Calculated properties

When titanium niobium nitride (Ti4NbN5) (No. 12) is calculated with r2SCAN, the interband part of Im ε(ω) at a photon energy of 3 eV is 2.1 and the interband part of Im ε(ω) at a photon energy of 5 eV is 5.4. When C4H2OS4 (P21/c) is calculated with r²SCAN+rVV10, the mh at 17° to [100] is 3.5 mₑ, the hole effective mass mh* at 17° from the (001) normal is 4.5 mₑ and the hole effective mass along the b axis is 7.5 mₑ. When francium gold oxide (Fr2AuO2) (No. 139) is calculated with r²SCAN+rVV10, the total magnetic moment per atom is 0.2 μB/atom. We ran r2SCAN on the Mn-Pt-Sn compound Mn2Pt9Sn (No. 123) and found that its total magnetic moment per atom is 0.8 μB/atom. We ran r2SCAN on yttrium copper tungsten oxide (YCuW2O8) (No. 13) (for T = 300 K) and found that its median mean free path Λ of thermal energy carriers is 4.3 nm, its median group velocity of heat-carrying phonons is 2.0 km/s and its median relaxation time of heat-carrying phonons is 2.6 ps. We ran r²SCAN with the gap of G0W0 from r²SCAN, with independent particles on strontium magnesium zinc nitride (SrMgZnN2) (No. 156) (gap: G0W0, wavelength: 193, period: 100, width: 30, height: 150) and found that its n_film(193 nm) is 2.25 and its film extinction coefficient at 193 nm is 1.19. We ran r2SCAN on the Sr-In-Ga compound Sr2In5Ga3 (No. 115) and found that its resistivity × MFP, worst axis is 92.0 ×10⁻¹⁶ Ω m². We ran r²SCAN+U on calcium iron fluoride (CaFeF4) (No. 15) and found that its Curie–Weiss temperature is 0.34 K. We ran r²SCAN+rVV10 on C12H14Cl2N4Pd2 (No. 14) and found that its calculated lowest direct bandgap is 1.59 eV. We ran PBEsol on Cr3Si4 (I4/mmm) and found that its compression modulus is 219 GPa. We ran r²SCAN0 on Bi2Hg3S2Cl8 (No. 12) and found that its formation energy per atom is -0.9 eV per atom. When Al4GeO8 (No. 12) is calculated with Boltzmann equation in r²SCAN, the off-diagonal share of the lattice thermal conductivity at 300 K from r2SCAN Boltzmann transport is 1.81 %, the anisotropy factor κ_lat(max)/κ_lat(min) at T = 300 K from the BTE with the r2SCAN meta-GGA is 2.54, the smallest principal value of the lattice thermal conductivity tensor at 300 K calculated with the r²SCAN functional is 16.2 W/m-K, the ⟨Γ/ω⟩ (phonon BTE, r2SCAN, 300 K) is 0.83 % and the r2SCAN BTE lattice thermal conductivity at 300 K, averaged over x, y and z is 26.89 W/m-K. When Fe5Si3 (Pbam) is calculated with r2SCAN, the volumetric mass density is 6.71 g/cm3, the decomposition energy ΔEd (compound minus competing phases) is 96 meV per atom, the atomization energy per atom is 4.82 eV per atom and the density of states at the Fermi level is 0.52 per eV per atom. In the lab, Fe5Si3 (Mn5Si3 type, P63/mcm) shows a density of 6.46 g/cm³. When RbNa(O2)2 (No. 2) is calculated with r2SCAN, the effective DOS Nv (T = 300 K) is 1.1e+21 cm^-3, the ΔE to next VB (same spin) is 0.01 eV and the absolute VBM↑–VBM↓ separation is 0.49 eV. We ran HSE06 on Ti4CN3 (No. 139) and found that its calculated band gap is 0.0 eV. When calcium metatantalate (No. 123) is calculated with MACE-MPA-0 (machine-learned potential), the min. optical phonon freq. at Γ (imag. as negative) is -53.01 1/cm. When titanium selenide (Ti2Se) (No. 194) is calculated with PBEsol (remark: doubtful), the resistivity ρ at 300 K is 81 μΩ-cm. We ran r²SCAN + SOC on holes in BaAsS3 (No. 14) and found that its Seebeck coefficient (1e+18 cm⁻³ doping, 600 K) is 751 uV/K, its Seebeck coefficient (1e+19 cm⁻³ doping, 600 K) is 553 uV/K, its Seebeck coefficient (1e+20 cm⁻³ doping, 600 K) is 354 uV/K and its Seebeck coefficient (1e+21 cm⁻³ doping, 600 K) is 156 uV/K. When the (100) surface plane of magnesium copper zinc selenide (MgCuZn2Se4) (No. 121) (t_film = 11.2 Å) is calculated with r2SCAN, the calculated minimum direct energy gap is 1.569 eV. When Ti3GaC2 (P63/mmc) is calculated with r2SCAN, the compression modulus is 173 GPa. When a substitutional As atom in epsilon-elemental iron (1 out of 36) is calculated with r2SCAN, the average DOS within approximately ±0.4 eV of the Fermi level is 0.924 states/eV per atom, the spin polarization around the Fermi energy is -68.89 %, the net spin magnetization integrated over the cell is 96.77 μB and the highest spin moment of any atom is 2.912 μB. When Lu5Ir4Ge10 (P4/mbm) is calculated with r2SCAN, the orbital-resolved DOS at EF for Lu 5d (eV⁻¹ per Lu atom) is 0.38, the orbital-resolved DOS at EF for Lu 4f (eV⁻¹ per Lu atom) is 0.003, the orbital-resolved DOS at EF for Ir 5d (eV⁻¹ per Ir atom) is 0.36, the orbital-resolved DOS at EF for Ge 4s (eV⁻¹ per Ge atom) is 0.029 and the orbital-resolved DOS at EF for Ge 4p (eV⁻¹ per Ge atom) is 0.22. When C6H8FeN4O3 (No. 2) is calculated with r²SCAN+rVV10, the occupation n_2p per N atom is 3.0, the occupied N 2p band centre relative to the VBM is -6.23 eV, the occupation n_1s per H atom is 0.6 and the occupied H 1s band centre relative to the VBM is -6.29 eV. When cerium yttrium protactinium oxide (CeYPaO6) (No. 65) is calculated with r2SCAN, the compression modulus is 204 GPa. When KScS2 (P63/mmc) is calculated with r²SCAN+D3(BJ)+SOC, the formation energy per atom is -2.1 eV per atom. We ran r²SCAN + SOC on cesium calcium hydride (Cs4Ca3H10) (No. 139) and found that its energy separation of the spin-split valence bands is 0.00 meV, its valence-band spin-splitting coefficient α is 0.00 eV Å, its spin splitting of the conduction band is 0.00 meV and its SOC-induced spin-splitting parameter α (conduction band) is 0.00 eV Å. When C18H16FNO (P21) is calculated with r²SCAN+rVV10, the E_hull is 263 meV per atom, the atomization energy per atom is 5.06 eV per atom and the volumetric mass density is 1.39 g/cm3. We ran r2SCAN on samarium cobalt germanide (Sm2CoGe2) (No. 12) and found that its average volume per atom is 21 Å^3/atom. We ran optPBE-vdW on tantalum niobium arsenide (TaNbAs2) (No. 44) and found that its average volume per atom is 18 Å^3/atom. When Nb6P2N (No. 12) is calculated with r2SCAN, the interband part of Im ε(ω) at a photon energy of 3 eV is 19 and the interband part of Im ε(ω) at a photon energy of 5 eV is 11. We ran r²SCAN with HSE06 band edges on C at the O position in dysprosium sesquioxide (No. 164) (lattice site 1a (0 0 0), growth environment most favourable for its incorporation) (remark: further charges may be stable) and found that its formation energy with the Fermi level at midgap is 2.84 eV. When a neutral vacant Se site in Ca2MgZnAs2Se (No. 160) is calculated with r2SCAN, the ΔM_tot per vacancy is 0.00 μB.